DFT results

According to HSE06+SOC, holes in CaMgP2Se6 in R3 has a Seebeck coefficient at 600 K (doping 1e+18 per cm³) of 736 μV/K, a Seebeck coefficient at 600 K (doping 1e+19 per cm³) of 537 μV/K, a Seebeck coefficient at 600 K (doping 1e+20 per cm³) of 340 μV/K and a Seebeck coefficient at 600 K (doping 1e+21 per cm³) of 150 μV/K.

According to HSE06+SOC, conduction electrons in ordered Mg0.25Zn0.75F2 in No. 8 has a Seebeck coefficient at 600 K (doping 1e+18 per cm³) of -500 μV/K, a Seebeck coefficient at 600 K (doping 1e+19 per cm³) of -304 μV/K and a Seebeck coefficient at 600 K (doping 1e+20 per cm³) of -128 μV/K.

At the r2SCAN+SOC level, conduction electrons in Ru4Al3B2 in No. 123 (remark: The undoped crystal's own electrons and holes change the coefficient by 10 μV/K or more up to 10²¹ per cm³ at 300 K, up to 10²¹ at 600 K and up to 10²¹ at 900 K, and the second set's often at heavier doping and lower temperature too. Those values, of which some even have their sign reversed, hang on the overlap, and on giving electrons and holes the same relaxation time. r2SCAN can close a real gap. HSE06 gives these bands no gap) shows a Seebeck coefficient at 600 K (doping 1e+18 per cm³) of 3 μV/K, a Seebeck coefficient at 600 K (doping 1e+19 per cm³) of 3 μV/K, a Seebeck coefficient at 600 K (doping 1e+20 per cm³) of 4 μV/K and a Seebeck coefficient at 600 K (doping 1e+21 per cm³) of 5 μV/K.

At the r2SCAN+SOC level, holes in GeF2 in P212121 shows a Seebeck coefficient at 600 K (doping 1e+18 per cm³) of 707 μV/K, a Seebeck coefficient at 600 K (doping 1e+19 per cm³) of 509 μV/K, a Seebeck coefficient at 600 K (doping 1e+20 per cm³) of 313 μV/K and a Seebeck coefficient at 600 K (doping 1e+21 per cm³) of 139 μV/K.

At the HSE06+SOC level, holes in BaSrTiO4 in No. 107 shows a Seebeck coefficient at 600 K (doping 1e+18 per cm³) of 802 μV/K, a Seebeck coefficient at 600 K (doping 1e+19 per cm³) of 603 μV/K, a Seebeck coefficient at 600 K (doping 1e+20 per cm³) of 406 μV/K and a Seebeck coefficient at 600 K (doping 1e+21 per cm³) of 214 μV/K.

According to HSE06+SOC, electrons in SnSiF6 in Fm-3m has a Seebeck coefficient at 600 K (doping 1e+18 per cm³) of -674 μV/K, a Seebeck coefficient at 600 K (doping 1e+19 per cm³) of -475 μV/K, a Seebeck coefficient at 600 K (doping 1e+20 per cm³) of -280 μV/K and a Seebeck coefficient at 600 K (doping 1e+21 per cm³) of -109 μV/K.

According to r2SCAN+SOC, conduction electrons in Zr3Sn2S8 in No. 12 (remark: The undoped crystal's own electrons and holes change the coefficient by 10 μV/K or more up to 10¹⁸ per cm³ at 600 K and up to 10¹⁹ at 900 K, and the second set's often at heavier doping and lower temperature too. Those values hang on the gap, and on giving electrons and holes the same relaxation time. r2SCAN usually makes a gap too narrow. HSE06 gives these bands a gap of 1.03 eV) has a Seebeck coefficient at 600 K (doping 1e+18 per cm³) of -556 μV/K, a Seebeck coefficient at 600 K (doping 1e+19 per cm³) of -392 μV/K, a Seebeck coefficient at 600 K (doping 1e+20 per cm³) of -215 μV/K and a Seebeck coefficient at 600 K (doping 1e+21 per cm³) of -90 μV/K.

At the HSE06+SOC level, holes in half-Heusler NbRuSb shows a Seebeck coefficient at 600 K (doping 1e+18 per cm³) of 706 μV/K, a Seebeck coefficient at 600 K (doping 1e+19 per cm³) of 508 μV/K, a Seebeck coefficient at 600 K (doping 1e+20 per cm³) of 312 μV/K and a Seebeck coefficient at 600 K (doping 1e+21 per cm³) of 136 μV/K.

According to r2SCAN+SOC, holes in NaHoS2 in No. 166 has a Seebeck coefficient at 600 K (doping 1e+18 per cm³) of 683 μV/K, a Seebeck coefficient at 600 K (doping 1e+19 per cm³) of 486 μV/K, a Seebeck coefficient at 600 K (doping 1e+20 per cm³) of 299 μV/K and a Seebeck coefficient at 600 K (doping 1e+21 per cm³) of 146 μV/K.

At the HSE06+SOC level, electrons in Cu2O in Pn-3m shows a Seebeck coefficient at 600 K (doping 1e+18 per cm³) of -565 μV/K, a Seebeck coefficient at 600 K (doping 1e+19 per cm³) of -368 μV/K, a Seebeck coefficient at 600 K (doping 1e+20 per cm³) of -181 μV/K and a Seebeck coefficient at 600 K (doping 1e+21 per cm³) of -62 μV/K.

At the r2SCAN+SOC level, holes in BiInO3 in No. 62 shows a Seebeck coefficient at 600 K (doping 1e+18 per cm³) of 783 μV/K, a Seebeck coefficient at 600 K (doping 1e+19 per cm³) of 584 μV/K, a Seebeck coefficient at 600 K (doping 1e+20 per cm³) of 387 μV/K and a Seebeck coefficient at 600 K (doping 1e+21 per cm³) of 196 μV/K.

At the r2SCAN+SOC level, holes in Ca3GeO in Pnma (remark: The undoped crystal's own electrons and holes change the coefficient by 10 μV/K or more up to 10¹⁸ per cm³ at 600 K and up to 10¹⁹ at 900 K, and the second set's often at heavier doping and lower temperature too. Those values hang on the gap, and on giving electrons and holes the same relaxation time. r2SCAN usually makes a gap too narrow. HSE06 gives these bands a gap of 0.65 eV) shows a Seebeck coefficient at 600 K (doping 1e+18 per cm³) of 347 μV/K, a Seebeck coefficient at 600 K (doping 1e+19 per cm³) of 277 μV/K, a Seebeck coefficient at 600 K (doping 1e+20 per cm³) of 134 μV/K and a Seebeck coefficient at 600 K (doping 1e+21 per cm³) of 51 μV/K.